DFT results

r²SCAN+rVV10 shifted to the HSE06 gap predicts that C₂₄H₁₆FeN₁₀Se₂ (space group P-1, No. 2) has a refractive index at 589 nm (at 31° from b) of 1.86, a refractive index at 589 nm (at 47° from a) of 2.22 and a refractive index at 589 nm (at 51° from c) of 2.32.

HSE06+D3(BJ) gives copper metasilicate (space group Pmma, No. 51) (remark: not the ground state) a largest spin moment on one atom of 0.777 μB.

PET-MAD-S 1.6 (machine-learned potential) predicts that ZrTaBSn (space group P3m1, No. 156) has a volume of 17.7 Å³/atom.

DFT (r2SCAN) predicts that LiLaZn₂Ge₂ (lithium lanthanum zinc germanide) (space group P-3m1, No. 164) has a reflectance (450 nm) of 49 %, a reflectance (550 nm) of 49 %, a reflectance (633 nm) of 49 % and a reflectance (650 nm) of 50 %.

DFT (r2SCAN) gives the Au-Al compound Au₃Al (space group Immm, No. 71) a theoretical band gap of 0.00 eV.

DFT (r2SCAN) gives ScOsB2 (space group Pnma) a states at the Fermi level per eV per atom of its element (Sc 3d) of 0.25, a states at the Fermi level per eV per atom of its element (Os 5d) of 0.64 and a states at the Fermi level per eV per atom of its element (B 2p) of 0.14.

rev-vdW-DF2 gives the Mg-Cd-Pt-Au compound Mg₅CdPt₄Au₂ (space group I4/mmm, No. 139) a density of states within about 0.4 eV of the Fermi level of 0.262 states/eV per atom.

r²SCAN+rVV10 shifted to the HSE06 gap predicts that Cs2LiAmI6 (space group Fm-3m) has a refractive index at long wavelengths of 1.99, an electronic permittivity of 3.94, a refractive index at 589 nm of 1.88, an onset of direct absorption at 1 per μm of 1.68 eV, a theoretical onset above band gap of 0.10 eV and an onset of direct absorption at 10 per μm of 1.94 eV.

DFT (r2SCAN) gives LaTa₂O₆ (lanthanum tantalum oxide) (space group C2/m, No. 12) a permittivity at 633 nm (ε1) of 3.3 and a permittivity at 633 nm (ε2) of 0.46.

DFT-LDA gives Hf₂N₂S (space group Immm, No. 71) (remark: doubtful: it includes the strain energy of another functional's geometry) a formation energy of -1.97 eV/atom.

hybrid DFT (HSE06) predicts that LaFe₂P₂ (lanthanum iron phosphide) (space group I4/mmm, No. 139) (at 6 gigapascals) has a lowest optical phonon at the zone centre (negative if imaginary) of 157.9 cm⁻¹.

DFT (PBEsol) predicts that S incorporated on the P sublattice (S_P) (site 4 of 8) in ordered Ga₀.₆₂₅Al₀.₃₇₅P (space group Cm, No. 8) (substituted fraction x = 1/16) has a substitution energy of 0.33 eV.

r²SCAN shifted to the HSE06 gap predicts that SrZnS₂ (strontium zinc sulfide) (space group Pnma, No. 62) has a refractive index at 589 nm (along a) of 2.25, a refractive index at 589 nm (along b) of 2.27 and a refractive index at 589 nm (along c) of 2.24.

r²SCAN + SOC predicts that holes in Sr3Pt2O6 (space group C2/c) (remark: The holes are so heavy that they may hop rather than move in bands, which the calculation assumes) has a highest power factor over relaxation time (300 K) of 6.2 ×10¹⁰ W/(m K² s), a highest power factor over relaxation time (600 K) of 6.7 ×10¹⁰ W/(m K² s) and a highest power factor over relaxation time (900 K) of 7.3 ×10¹⁰ W/(m K² s).

hybrid DFT (HSE06) gives MgCdHg₄S₂Se₄ (space group P1, No. 1) a theoretical band gap of 0.84 eV.

a dielectric-dependent hybrid + SOC gives the KNb₀.₅Ta₀.₅O₃/KTaO₃ interface on KTaO₃(001) (remark: this method failed a lab check: barrier for electrons) an electron barrier from the first layer into the second of 0.370 eV.